Q: What does r2SCAN meta-GGA give for Ti6ReOs4Bi (P4/nmm)?
A: The crystallographic density D_x is 11.60 g/cm3, the atomisation energy per atom is 6.44 eV atom⁻¹ and the Fermi-level density of states is 0.366 per eV per atom.

Task: estimate the r2SCAN+rVV10 result for Cs3NaS2 (P21/m, no. 11).
Answer: crystallographic density D_x 3.98 g/cm3, E_compound − E_competing phases 17 meV per atom and atomisation energy per atom 2.89 eV atom⁻¹

Task: estimate the r2SCAN+rVV10 result for RhBi4 (Fddd).
Answer: crystallographic density D_x 10.04 g/cm3, E_compound − E_competing phases 76 meV per atom, atomisation energy per atom 3.27 eV atom⁻¹ and Fermi-level density of states 0.61 per eV per atom
Measurements on RhBi4 (α, Ia-3d) find a density of 11 g/cm³ (X-ray).

Task: estimate the r2SCAN meta-GGA result for orthorhombic perovskite calcium titanium trioxide.
Answer: crystallographic density D_x 4.05 g/cm3, E_compound − E_competing phases -32 meV per atom and atomisation energy per atom 6.51 eV atom⁻¹
As measured, it has a density of 4.02 g/cm³ (298 K).

Task: estimate the r2SCAN+rVV10 result for non-crystalline germanium-tellurium-sulfur (20 at.% Ge, 38 at.% Te and 42 at.% S) (remark: a learned potential made the glass; the alloy has partly unmixed).
Answer: mass density ρ_m 4.04 g/cm3

Q: What does r2SCAN meta-GGA give for Lu2O3 (Ia-3)?
A: The crystallographic density D_x is 9.51 g/cm3, the E_compound − E_competing phases is -601 meV per atom and the atomisation energy per atom is 7.30 eV atom⁻¹.
Experimentally, Lu2O3 (Ia-3) has a density of 9.42 g/cm³ (cubic, 293 K).

Q: What does r2SCAN+rVV10 give for amorphous In38Zn36Ga26 oxide (remark: a learned potential made the glass)?
A: The mass density ρ_m is 6.06 g/cm3.

Q: What does DFT (PBEsol) give for SnSi7 (Pm)?
A: The crystallographic density D_x is 3.041 g/cm3, the mean distance to the closest neighbouring atom is 2.373 Å, the unit-cell edge length a is 6.478 Å, the unit-cell parameter b is 3.910 Å, the lattice parameter c is 6.798 Å and the lattice angle β of the conventional cell is 90.01 degrees.

Task: estimate the r2SCAN meta-GGA result for Co3Si4Tc (R3, no. 146).
Answer: crystallographic density D_x 6.96 g/cm3, atomisation energy per atom 5.34 eV atom⁻¹ and Fermi-level density of states 0.07 per eV per atom

Q: What does r2SCAN meta-GGA give for CGeZn (P21/c, no. 14)?
A: The crystallographic density D_x is 5.13 g/cm3, the E_compound − E_competing phases is 90 meV per atom, the atomisation energy per atom is 4.23 eV atom⁻¹ and the Fermi-level density of states is 0.14 per eV per atom.

Task: estimate the r2SCAN+rVV10 result for Ga3Rb (I-4m2, no. 119).
Answer: crystallographic density D_x 5.05 g/cm3, E_compound − E_competing phases -52 meV per atom and atomisation energy per atom 2.71 eV atom⁻¹

Task: estimate the r2SCAN+rVV10 result for non-crystalline Hf19.1Al6.7Si6.7Sr2.8O64.6 (remark: a learned potential made the glass).
Answer: dens. 6.715 g/cm3, E-modulus 126.484 GPa, average cation coordination number 5.578, average bond distance 2.043 Å and formation energy per atom (E_form) -3.471 eV atom⁻¹

Q: What does r2SCAN+rVV10 give for amorphous Ba37Hf34Ta29 oxide (remark: a learned potential made the glass)?
A: The dens. is 7.185 g/cm3, the E-modulus is 71.059 GPa, the average cation coordination number is 6.438, the average bond distance is 2.361 Å and the formation energy per atom (E_form) is -3.413 eV atom⁻¹.

Q: What does r2SCAN meta-GGA give for half-Heusler NiSbY?
A: The crystallographic density D_x is 7.05 g/cm3, the E_compound − E_competing phases is -57 meV per atom and the atomisation energy per atom is 4.76 eV atom⁻¹.

Task: estimate the r2SCAN+rVV10 result for AsInSeTa (P3m1, no. 156).
Answer: crystallographic density D_x 8.14 g/cm3, E_compound − E_competing phases 237 meV per atom, atomisation energy per atom 4.61 eV atom⁻¹ and Fermi-level density of states 0.50 per eV per atom

Q: What does r2SCAN+rVV10 give for non-crystalline germanium-tellurium-selenium (16 at.% Ge, 20 at.% Te and 64 at.% Se) (remark: a learned potential made the glass)?
A: The dens. is 4.550 g/cm3, the E-modulus is 14.491 GPa, the average number of nearest neighbors per atom is 2.353, the average bond distance is 2.452 Å and the formation energy per atom (E_form) is -0.051 eV atom⁻¹.

Task: estimate the r2SCAN meta-GGA result for scheelite-type lead tungsten oxide (I41/a, no. 88).
Answer: crystallographic density D_x 8.36 g/cm3, E_compound − E_competing phases -66 meV per atom and atomisation energy per atom 5.78 eV atom⁻¹
In experiments on it, the density is 8.34 g/cm³ (stolzite, single crystal, microbalance).

Task: estimate the r2SCAN+rVV10 result for sulphur monoxide (SO) (P21, no. 4).
Answer: crystallographic density D_x 2.04 g/cm3, E_compound − E_competing phases 9 meV per atom and atomisation energy per atom 3.75 eV atom⁻¹

Q: What does DFT (PBEsol) give for CaF6Sn (C2/m, no. 12)?
A: The crystallographic density D_x is 3.030 g/cm3, the mean distance to the closest neighbouring atom is 2.009 Å, the unit-cell edge length a is 10.32 Å, the unit-cell parameter b is 5.958 Å, the lattice parameter c is 5.957 Å and the lattice angle β of the conventional cell is 125.3 degrees.

Task: estimate the r2SCAN meta-GGA result for Ag4CuF5 (I4/m, no. 87).
Answer: crystallographic density D_x 6.97 g/cm3

Task: estimate the r2SCAN meta-GGA result for Pd3SiTe5 (P31m).
Answer: crystallographic density D_x 7.39 g/cm3, E_compound − E_competing phases 126 meV per atom, atomisation energy per atom 3.38 eV atom⁻¹ and Fermi-level density of states 0.36 per eV per atom

Q: What does r2SCAN meta-GGA give for MnV5 (Cmmm, no. 65)?
A: The crystallographic density D_x is 6.57 g/cm3.

Task: estimate the r2SCAN meta-GGA result for lithium metagermanate (Li2GeO3) (Cmc21, no. 36).
Answer: crystallographic density D_x 3.53 g/cm3, E_compound − E_competing phases 5 meV per atom and atomisation energy per atom 4.72 eV atom⁻¹
In experiments on it, the density is 3.5 g/cm³ (single crystal, 293 K, ultrasonic velocity).

Q: What does r2SCAN+rVV10 give for BeMg3Te4 (P-43m, no. 215)?
A: The crystallographic density D_x is 4.04 g/cm3, the E_compound − E_competing phases is 42 meV per atom and the atomisation energy per atom is 3.26 eV atom⁻¹.